| Compound | Symmetry | Case | Theory | Remark | Result |
|---|---|---|---|---|---|
| Ga1 Mn4 V1 | C2/m, monoclinic | - | DFT-r2SCAN | - | V-site Vzz 1.78 ×10²¹ V/m²; vanadium electric field gradient (EFG) asymmetry parameter 0.85; magnitude of CQ(V) 2.24 MHz; highest ν_NQR(V) 0.442 MHz; Ga-site Vzz 3.85 ×10²¹ V/m²; gallium electric field gradient (EFG) asymmetry parameter 0.29 |
| c-In2O3 | - | W_In | DFT-HSE06 | - | net spin moment at charge +3 0 μ_B |
| cubic Au (111)/monoclinic In2Ge2O7 (010) stack | - | - | r²SCAN+rVV10 with HSE06 band edges | this method failed a lab check: a barrier's change between two metals on one substrate | ΦBn 1.01 eV; ΦBp 2.86 eV |
| Ba2 Mg5 Zn4 | C2/m, monoclinic | - | DFT-r2SCAN | - | atomic volume 27 Å³/atom |